Simulation summary

According to r2SCAN meta-GGA, W3Mo5 (space group Cmmm) has a bulk modulus of 290 GPa.

According to r2SCAN meta-GGA, hexagonal Ca2MgAg3 (space group #194) has a plasma frequency of 4.65 eV, a rms Fermi velocity of 5.75 ×10⁵ m/s, a resistivity times mean free path of 15.0 ×10⁻¹⁶ Ω m², a lowest plasma frequency of 4.51 eV, a highest plasma frequency of 4.92 eV and a resistivity times mean free path along best axis of 13.5 ×10⁻¹⁶ Ω m².

At the r2SCAN meta-GGA level, orthorhombic MoRuSi (space group #62) shows a unscreened plasma energy of free electrons of 2.36 eV, a least unscreened plasma energy over polarisations of 2.19 eV, a lowest plasmon of 23.66 eV, a sunlight absorbed by an opaque piece of 39 %, a daylight through a 10 nm film of 13 % and a width of hyperbolic range of 0.00 eV.

According to r2SCAN+rVV10, cubic BaNbO3(100) deposited on orthorhombic SrHfO3(010) has a shortest distance across of 2.03 Å and an interface dipole of 1.66 eV.

According to r2SCAN meta-GGA, hexagonal Pb7Cl2F12 (space group #174) (remark: has imaginary modes) has a most imaginary phonon frequency of -41 cm-1 and a highest phonon frequency of 361 cm-1.

At the r2SCAN meta-GGA level, hexagonal Ba7Au3 (space group #186) shows a theoretical band gap with spin-orbit coupling of 0.00 eV.

According to PET-OMAD-S (machine-learned potential), orthorhombic Y2BiSbO8 (space group #65) has a shear modulus (Hill average) of 50.73 GPa, a Young's modulus (Hill average) of 136.5 GPa, a Poisson's ratio (Hill average) of 0.346, a longitudinal speed of sound in a polycrystal of 5.806 km/s, a transverse speed of sound in a polycrystal of 2.820 km/s and an elastic Debye temperature of 393.2 K.

At the r2SCAN+rVV10 level, monoclinic K3Ca2NpSe6 (space group #12) shows a mean Bader basin volume (K) of 21.5 Å³, a mean Bader basin volume (Ca) of 14.0 Å³, a mean Bader basin volume (Np) of 19.6 Å³ and a mean Bader basin volume (Se) of 39.4 Å³.